| Formula | Symmetry | Case | Functional | Calculated minimum direct band gap [eV] | measured |
|---|---|---|---|---|---|
| tetragonal Al2 As1 Sb1 | P-4m2 | under biaxial strain of -1% in the (001) plane | GW (G0W0@PBE) | 1.402 | - |
| trigonal Hf1 S3 Se3 Zr2 | P3m1 | ε_[11-20] = -4.5%, uniaxial | HSE06 hybrid DFT | 1.533 | - |
| tetragonal Bi1 O2 Te1 Y1 | I4mm | - | GW (G0W0@PBEsol) | 2.151 | - |
| α-dilithium oxide | - | - | HSE06@PBE | 7.097 | - |
| Mg2BVO6 | R3 | -4.5% uniaxial strain along [11-20] | DFT (PBE) | 2.999 | - |
| ZnO | F-43m | +0.75% biaxial strain in the (001) plane | HSE06@PBE | 2.409 | unstrained ZnO (zinc blende, F-43m): band gap 3.27 eV |
| Pb2ZrSnO6 | P4/mmm | - | HSE06@PBE | 3.570 | - |
| rhombohedral Na1 P3 | R-3m | - | r2SCAN meta-GGA | 0.930 | - |